Compound, Symmetry, Method, Result
C5H4O3, P2_1/c, r2SCAN+rVV10, unit cell volume 452.2 Å³; number of formula units Z 4
Y2Se3, Fddd, r2SCAN+D3(BJ), unit-cell volume 2280 Å³; number of atoms in the cell 80; volume per atom 28.51 Å³
AlZr6Mg, P4/mmm, DFT-LDA, unit cell volume 163.1 Å³; number of formula units Z 1
TaNa2H6, P-62m, r²SCAN, unit cell volume (Z = 1) 83.70 Å³
BiHgCdF, P-6m2, PBE+D3, conventional cell volume 118.2 Å³; number of formula units Z 1
AlInCu2Se4, I-42m, SCAN, unit cell volume 365.1 Å³; number of atoms in the cell 16
Fe2MoB4, Immm, PET-OMat-S (machine-learned potential), volume of the unit cell 116.1 Å³; number of atoms in the cell 14
W2NbTaSe3S5, Pm, PBE+D3(BJ), cell volume 227.7 Å³; number of atoms in the cell 12